r2SCAN+rVV10 gives BeCd4Te5 [I-4] a conventional cell volume of 634.8 Å³ and a number of formula units Z of 2.
DFT-r2SCAN predicts that ordered Rb1.5K1.5TeF [Fmmm] has a conventional cell volume (40 atoms) of 1259 Å³ and a volume per atom of 31.47 Å³.
rVV10 predicts that Pt2S2SeTe [P3m1] has a volume of the unit cell of 129.9 Å³, a number of formula units Z of 1 and a volume per atom of 21.65 Å³.
DFT-r2SCAN predicts that FeMn3 [Pmmm] has a unit cell volume of 52.92 Å³ and a number of atoms in the cell of 4.
DFT-r2SCAN gives MgHfZr2C [P4/mmm] a unit cell volume of 95.55 Å³ and a number of formula units Z of 1.
DFT-r2SCAN predicts that N2SiSr [I-42d] has a volume of the unit cell of 210.1 Å³ and a number of formula units Z of 4.
DFT (LDA) gives CdMg2O6Zn3 [P3m1] a unit cell volume of 117.6 Å³ and a number of atoms in the cell of 12.
DFT-PBE gives YCuZn2 [Fm-3m] a conventional cell volume of 278.8 Å³, a number of formula units Z of 4 and a volume per atom of 17.43 Å³.